Within r²SCAN, HfZn2Cl8 (C2/m) is found to have a r²SCAN bandgap excluding SOC of 3.84 eV.

Within r²SCAN, PdInTe (F-43m) is found to have a number of electrons in occupied 4d states per Pd atom of 9.3, a Pd 4d-band center vs. EF (occupied states) of -3.20 eV, a number of electrons in occupied 5s states per In atom of 1.4, an In 5s-band center vs. EF (occupied states) of -5.17 eV, a number of electrons in occupied 5p states per In atom of 1.6 and a number of electrons in occupied 5s states per Te atom of 1.7.

YPmNa2Te4 (P2/m) was studied in r²SCAN+rVV10, where its EFG Vzz (Y) equals -0.40 ×10²¹ V/m² and its EFG asymmetry parameter η at the Y site equals 0.76.

Within r²SCAN+rVV10, Sr5Si2As6 (Pbam) is found to have a CBM effective mass of 0.24 m_e.